DFT (r2SCAN) predicts that HfZr2 [P-62m] has a Fermi-level DOS projected onto Hf 5d orbitals (per eV per Hf atom) of 0.55 and a Fermi-level DOS projected onto Zr 4d orbitals (per eV per Zr atom) of 0.69.
HSE06 + SOC predicts that electrons as charge carriers in monoclinic PdSiSe₃ [C2/m, monoclinic] has a max. power factor/τ (T = 300 K) of 7.1 ×10¹⁰ W/(m K² s), a max. power factor/τ (T = 600 K) of 22 ×10¹⁰ W/(m K² s) and a max. power factor/τ (T = 900 K) of 39 ×10¹⁰ W/(m K² s).
SevenNet-l3i5 (machine-learned potential) gives orthorhombic HfZrTi₂N₄ [Pmm2, orthorhombic] a lowest q = 0 optical phonon frequency ν_opt (minus sign if imaginary) of 120.5 cm⁻¹.
r2SCAN+rVV10 predicts that hexagonal BaBi [P-62m, hexagonal] has a bulk elastic modulus of 29 GPa.
DFT (r2SCAN) predicts that a (11-24) slab of hexagonal CaSe [P6₃/mmc, hexagonal] has a surface energy of 0.67 J/m^2.
DFT (r2SCAN) predicts that orthorhombic MoZn₅ [Cmmm, orthorhombic] has a maximum ρλ over the transport axes of 22.1 ×10⁻¹⁶ Ω m².
a learned potential gives Si₀.₅₄Sr₀.₂₉Ta₀.₁₇O₀.₉₉₃N₀.₅₃₅ glass a density (d) of 4.286 g/cm3, a number density of 68.898 atoms/nm³ and a mean coordination number (CN) of cations of 5.057.
DFT (r2SCAN) gives tetragonal YMg [P4/nmm, tetragonal] a Fermi-level DOS projected onto Y 4d orbitals (per eV per Y atom) of 1.22.
r2SCAN+rVV10 gives tetragonal La₄Sb₂Te [I4/mmm, tetragonal] a width of the hyperbolic energy window of 0.00 eV, a chroma of 2, a perceptual lightness L* of 65, an a* value of 0.00, a b* color value (+ yellow, − blue) of 2 and a minimum principal-axis plasma energy ħω_p,min of 1.36 eV.
DFT (r2SCAN) gives orthorhombic Ti₃IrN [Cmcm, orthorhombic] an avg. Im ε_inter for λ from 800 to 2500 nm of 40.
DFT (r2SCAN) predicts that monoclinic Fe₄Ni₅Pt [C2/m, monoclinic] has a bare plasma frequency ω_pl of 5.56 eV, a Fermi velocity v_F (rms) of 4.74 ×10⁵ m/s, an interconnect figure of merit ρλ of 10.8 ×10⁻¹⁶ Ω m², an ω_p,min of 5.31 eV, a maximum plasma frequency of 5.84 eV and a product of bulk resistivity and mean free path (ρ_0λ) along the optimal axis of 9.86 ×10⁻¹⁶ Ω m².
DFT (PBEsol) gives trigonal BiGaTeO₆ [P312, trigonal] an elastic stiffness c13 of 94.65 GPa, an elastic stiffness c33 of 176.9 GPa, an elastic stiffness c44 of 72.24 GPa, a Hill-averaged Poisson ratio of 0.305, a polycrystalline longitudinal sound velocity of 5.648 km/s and a polycrystalline shear wave velocity of 2.992 km/s.
r2SCAN+D3(BJ) predicts that triclinic C₂ClNO [P-1, triclinic] has a CBM effective mass of 3.20 m_0.
DFT (r2SCAN) gives Rb2Nb(IO3)6 [R-3] a 4p orbital population per Rb atom (occupied states) of 6.0, a centroid of the occupied Rb 4p PDOS (E_VBM = 0) of -11.05 eV, a 4d orbital population per Nb atom (occupied states) of 2.7, a centroid of the occupied Nb 4d PDOS (E_VBM = 0) of -5.19 eV, a 5p orbital population per I atom (occupied states) of 2.1 and a centroid of the occupied I 5p PDOS (E_VBM = 0) of -7.75 eV.
r2SCAN+rVV10 gives RbHgAuSe2 [P2/c] a 4p orbital population per Se atom (occupied states) of 4.9 and a centroid of the occupied Se 4p PDOS (E_VBM = 0) of -2.62 eV.
DFT (r2SCAN) predicts that orthorhombic TiAu₅Zn₄ [Pmmm, orthorhombic] has an elastic tensor component C44 of 52.3 GPa, an elastic tensor component C55 of 55.9 GPa and an elastic tensor component C66 of 54.0 GPa.
DFT (r2SCAN) predicts that hexagonal Sc₂GeTe [P6₃/mmc, hexagonal] (spin-paired calculation) has a volume per atom of 23.4 Å^3/atom.
hybrid DFT (HSE06) predicts that a (110) slab of tetragonal GaMoO₄ [I4₁md, tetragonal] (2 O termination above GaMo, from the bulk band edges) has a CBM depth below vacuum of 4.70 eV.
DFT (r2SCAN) predicts that Sr7LaTi2V6O24 [Amm2] has a net magnetization of 0.17 μB/atom.
DFT (r2SCAN) gives rhombohedral Bi₂ScInO₆ [R3, rhombohedral] (at 300 kelvin) a heat-carrier mean free path (median) of 46 nm, a median velocity of the phonons responsible for heat conduction of 2.2 km/s and a κ-weighted median phonon relaxation time of 16 ps.
DFT (r2SCAN) predicts that monoclinic TlV₂O₆ [C2/m, monoclinic] has an absorption cross section per unit volume of a small sphere in water from 400 to 700 nm of 6.0 μm²/μm³ and an absorption cross section per unit volume of a small sphere in water from 700 to 1350 nm of 7.7 μm²/μm³.
DFT (r2SCAN) gives Cr5Sb4 [I4/m] an avg. Bader charge (Cr) of 0.58 e and an avg. Bader charge (Sb) of -0.72 e.
DFT (r2SCAN) predicts that trigonal BaV₂SiO₈ [P-3, trigonal] has an elastic tensor component C11 of 91.2 GPa, an elastic tensor component C12 of -9.9 GPa, an elastic tensor component C13 of 32.2 GPa, an elastic tensor component C33 of 97.0 GPa, an elastic tensor component C44 of 48.4 GPa and an elastic tensor component C14 of 4.4 GPa.
r2SCAN+rVV10 gives triclinic NaHAt [P-1, triclinic] an avg. Bader vol. (Na) of 11.3 Å³, an avg. Bader vol. (H) of 9.4 Å³ and an avg. Bader vol. (At) of 64.4 Å³.
DFT (r2SCAN) gives LaYPdCu [Amm2] a V_zz(Pd) of 9.10 ×10²¹ V/m², an asymmetry parameter η of the Pd EFG tensor of 0.12, a Pd quadrupolar coupling magnitude of 145 MHz, a highest pure quadrupole resonance frequency of palladium of 43.4 MHz, a V_zz(Cu) of -4.74 ×10²¹ V/m² and an asymmetry parameter η of the Cu EFG tensor of 0.75.
DFT (r2SCAN) predicts that tetragonal CrCo₂Ni₉ [P4/mmm, tetragonal] has a Fermi-level density of states of 1.09 per eV per atom.
r2SCAN+U predicts that InGa2MoO6 [C2/c] has a dω_max/dP of 4.9 cm-1/GPa, a mode Grüneisen parameter γ(ω_max) of 1.15, a minimum phonon Gruneisen parameter with a low-frequency cutoff of 50 cm-1 of -1.5 and a bulk modulus (K) of 170 GPa.
HSE06 fit to orders, Monte Carlo predicts that monoclinic Fe₃O₂F₅ [P2₁/c, monoclinic] (transition: Néel) has a Néel temperature T_N from a fit to HSE06 energies of magnetic orderings of 296 K.
r2SCAN+rVV10 shifted to the HSE06 gap gives Na2PaSb2Se6 [C2/m] a calculated onset–gap separation (E_onset − E_gap) of 0.13 eV, a direct-transition absorption onset at α = 10 × 10⁴ cm⁻¹ of 3.04 eV, a direct optical absorption coefficient α at λ = 589 nm of 0.64 per μm and a limiting efficiency of a 0.5-micrometre-thick solar cell based on the direct absorption spectrum of 15.7 %.
DFT (r2SCAN) predicts that orthorhombic NdRhSi₂ [Cmcm, orthorhombic] has an avg. Im ε_inter for λ from 800 to 2500 nm of 24.
HISS predicts that W2Nb2Si3Ge [Pm] has a calculated bandgap of 0.00 eV.
r2SCAN+rVV10 gives C12H11Br2NO2 [P-1] a shortest H–N bond length of 1.01 Å, a shortest C–H bond length of 1.08 Å, a shortest C–O bond length of 1.21 Å, a shortest C–N bond length of 1.35 Å, a C–C nearest-neighbor distance of 1.37 Å and a shortest C–Br bond length of 1.90 Å.